Calculated properties

Formula, Space group, System, Functional, Remark, Result, measured
strontium magnesium fluoride (SrMgF4), Cmcm, "(010) surface plane, terminated by 2 F over Sr", DFT (r2SCAN), -, theoretical gap at face 6.65 eV, -
CaCr(PO4)2, C2/m, -, r2SCAN+U, -, Curie Weiss temperature 24 K, -
CrBrF6, P21, -, r2SCAN+rVV10, -, energy above hull 20 meV/atom; cohesive energy 3.34 eV/atom; density 3.55 g/cm³, -
film of Pt (111) on MgO (001) (rock salt type), -, -, r2SCAN+rVV10 with HSE06 band edges, -, electron barrier 4.34 eV, -
Y3SnSb4, Pm-3m, -, AM05, -, density of states within about 0.4 eV of the Fermi level 0.343 states/eV per atom, -
Co2Ni6Pt, C2/m, -, hybrid DFT (HSE06), -, theoretical band gap 0.00 eV, -
Hg1201 (Ba2CuHgO4), P4/mmm, -, DFT (r2SCAN), -, "sizes of spin moments (with spin-orbit coupling, Cu) 0.48 μB", -
Bi2Te7Cl8, P-1, -, r2SCAN+rVV10, -, shear modulus 10.8 GPa; Young's modulus 28.0 GPa; Poisson ratio 0.29; density 5.11 g/cm³; hydrostatic bulk modulus 22.4 GPa; universal anisotropy index 0.68, -
CsRbGeBr4, I4mm, +1% biaxial strain in the (110) plane, r2SCAN+D3(BJ)-ATM, without LO-TO splitting, top optical phonon 131 cm-1, -
Ag2SiTe3, Cc, -, r2SCAN+rVV10, -, mean phonon frequency (Ag) 78 cm-1; mean phonon frequency (Si) 302 cm-1; mean phonon frequency (Te) 108 cm-1, -
LuFe2B2, I4/mmm, -, r2SCAN with spin–orbit coupling, -, "orbital moments (spins along c, Fe) 0.030 μB; orbital moments (spins along a, Fe) 0.039 μB; orbital moments (spins along a, B) -0.002 μB", -
C10H4ClNO2S2, Pnma, -, r2SCAN+rVV10, -, energy of formation -0.09 eV/atom, -
Ca2Pd2Sb, C2/c, -, DFT (r2SCAN), -, density 6.12 g/cm³; energy above competing phases 34 meV/atom; cohesive energy 3.89 eV/atom; states at Fermi level 0.37 per eV per atom, -
CuHf2F11, C2/c, -, hybrid DFT (HSE06), -, theoretical band gap 2.85 eV, -
MgCd2WO6, R3, at 10 GPa, hybrid DFT (HSE06), -, theoretical smallest direct gap 4.220 eV, -
GeTcO4, P2_1/c, -, hybrid DFT (HSE06), -, energy of formation -1.62 eV/atom, -
HfAsTe, Immm, -, DFT (r2SCAN), -, volume 23.5 Å³/atom, -
Zr6CoRh, I4/mmm, -, DFT (r2SCAN), -, energy of formation -0.27 eV/atom, -
Sc4GaSiN2, P-6m2, -, DFT (r2SCAN), -, interband ε2 (3 eV) 8.8; interband ε2 (5 eV) 8.5, -
B2 WMo, -, -, DFT (r2SCAN), -, bulk modulus 298 GPa, -
Y4Ni3Rh, Pmm2, -, DFT (r2SCAN), -, mean Bader basin volume (Y) 16.6 Å³; mean Bader basin volume (Ni) 23.2 Å³; mean Bader basin volume (Rh) 27.4 Å³, -
LaCo6Ge6, P6/mmm, -, DFT (r2SCAN), -, permittivity at 633 nm (ε1) 6.2; permittivity at 633 nm (ε2) 21, -
Ca3SnO (110) grown on SrTiO3 (110), -, -, r2SCAN+rVV10, -, work of separation 1.09 J/m²; shortest distance across 2.27 Å, -
In2CrVO6, R3, -, r2SCAN with spin–orbit coupling, -, spin magnetisation 0.52 T, -
Sr3ZrSe5, C2/c, -, DFT (r2SCAN), -, theoretical band gap 1.75 eV, -
SnGe3Se3Te, Pm, -, GW (G₀W₀@PBE), -, theoretical band gap 0.80 eV, -
Zn2GeS4, I-42m, -, Boltzmann equation in r2SCAN, -, "share of the lattice thermal conductivity that is tunnelling between modes at 300 K by the Boltzmann equation in r2SCAN 0.65 %; ratio of the best direction's lattice thermal conductivity to the worst's at 300 K by the Boltzmann equation in r2SCAN 1.61; lattice thermal conductivity in its worst direction at 300 K by the Boltzmann equation in r2SCAN 10.41 W/(m K); mean width of the phonons, as a share of their frequency, at 300 K by the Boltzmann equation in r2SCAN 1.36 %; mean lattice thermal conductivity at 300 K by the Boltzmann equation in r2SCAN 12.54 W/(m K)", -
Y3GaS6, Cmc2_1, -, DFT (r2SCAN), -, hole Frohlich coupling 1.56; hole polaron binding 62 meV; hole polaron mass 1.0 m_e; mean longitudinal polar phonon 39 meV, -
BiScO3 (010) grown on CaZrO3 (001), -, -, r2SCAN+rVV10, -, work of separation 2.13 J/m²; shortest distance across 2.01 Å, -
Cu4Au3, Immm, -, "Eliashberg theory (on r2SCAN's linear response, with PBEsol's spin-orbit correction)", -, "Sommerfeld coefficient γ in r2SCAN, with any correction for spin-orbit coupling 5.52 mJ/(mol K²); superconducting temperature by anisotropic Eliashberg theory in r2SCAN, with any correction for spin-orbit coupling 0.0 K; electron-phonon coupling λ 0.19; superconducting temperature by isotropic Eliashberg theory 0.0 K; product of λ and the phonons' mean square energy in r2SCAN, with any correction for spin-orbit coupling 37 meV²; logarithmic mean energy of the phonons that couple in r2SCAN, with any correction for spin-orbit coupling 11.0 meV", -
stannite-type copper zinc silicon sulfide, -, -, evGW0@r2SCAN, -, theoretical band gap 2.22 eV, "Cu2ZnSiS4 (α, orthorhombic): band gap = 3.04 eV"
KCeVO5, C2/c, -, DFT (r2SCAN), -, theoretical band gap 2.31 eV, -